LaRh4O8 (lanthanum rhodium oxide) (space group R-3m) was studied in DFT (r2SCAN), where its mean Bader basin volume V_Bader of La equals 20.1 Å^3, its mean Bader basin volume V_Bader of Rh equals 12.1 Å^3 and its mean Bader basin volume V_Bader of O equals 13.3 Å^3.

Within DFT (r2SCAN), Ta2NbN3 (tantalum niobium nitride) (space group P-62m) is found to have a bulk modulus B of 323 GPa.

Within DFT (r2SCAN), In4As2NP (space group Cm) is found to have a volume of 24 A^3/atom.

In experiments on unstrained SiC (4H, P63mc), the thermal conductivity is 4.9 W/(cm K) (300 K). In experiments on unstrained SiC (6H, P63mc), the thermal conductivity is 273 W/(m K) (single crystal, along c, 300 K, semi-insulating). In experiments on unstrained SiC (hexagonal α, P63mc), the thermal conductivity is 490 W/(m K) (single crystal, in the basal plane, 298 K). Within DFT (r2SCAN), carborundum (space group P42/mnm) (-1% axial strain in the [100] direction) is found to have a lowest zone-centre optic mode frequency (negative when imaginary) of 154.0 cm-1, a direction-averaged lattice contribution to the thermal conductivity at 300 K of 427.3 W m⁻¹ K⁻¹, a lattice thermal conductivity perpendicular to the c axis at 300 K of 363.4 W m⁻¹ K⁻¹, a κ_ph ∥ c at 300 K of 555.2 W m⁻¹ K⁻¹ and a direction-averaged lattice contribution to the thermal conductivity at 300 K with every element isotopically pure of 467.2 W m⁻¹ K⁻¹.